DFT results

Crystal; Space group; Theory; Result
tarapacaite (K2CrO4); -; r²SCAN; "highest phonon frequency 991 cm-1; highest longitudinal phonon frequency at gamma 991 cm-1"
LiLaF4; I4_1/a; r²SCAN; "energy above hull 43 meV/atom; cohesive energy 5.52 eV/atom; density 4.48 g/cm³"
SrGeTeO6; P312; r²SCAN; "electrons per atom (filled shells, Te 5p) 1.3; band centre from the valence band top (filled shells, Te 5p) -4.66 eV; electrons per atom (filled shells, O 2p) 5.0; band centre from the valence band top (filled shells, O 2p) -1.84 eV"
Cu2In2Se3S(110); C2; r²SCAN; surface energy 0.44 J/m2